Computed values

1. hafnium niobium carbide (Hf3NbC4) (P4/mmm): r²SCAN unit cell volume 97.17 Å³, number of atoms in the cell 8, volume per atom 12.15 Å³
2. vanadium tungsten tantalum oxide (VWTaO6) (P42nm): PBEsol (remark: not the ground state; doubtful) volume of the conventional unit cell (Z = 2) 195.6 Å³
3. yttrium platinum telluride (Y5PtTe4) (I4/mmm): PBEsol volume of the unit cell 544.2 Å³, number of formula units Z 2
4. cesium radium neptunium oxide (Cs4RaNp3O12) (Amm2): r2SCAN+rVV10 unit cell volume (40 atoms) 771.6 Å³, volume per atom 19.29 Å³
5. titanium tantalum carbide (TiTaC2) (P4/mmm): PET-OMat-S (machine-learned potential) conventional cell volume (4 atoms) 42.99 Å³
6. Na4BaO3 (P-31m): r²SCAN volume of the conventional unit cell 253.8 Å³, number of formula units Z 2, volume per atom 15.86 Å³
7. MoSeTe (Cm): PBE+D3(BJ) cell volume (Z = 8) 524.7 Å³
8. zirconium niobium tungsten nitride (Zr3Nb2WN6) (P3m1): r²SCAN volume of the unit cell (12 atoms) 134.4 Å³, volume per atom 11.20 Å³